HSE06 run on amorphous Sr49Si43La8 oxide (remark: a learned potential made the glass) finished: calculated gap with tail states = 5.174 eV
HSE06 run on non-crystalline Si₀.₆₄Sc₀.₂₂La₀.₁₄O₁.₁₇₁N₀.₄₃₃ (remark: a learned potential made the glass) finished: calculated gap with tail states = 4.405 eV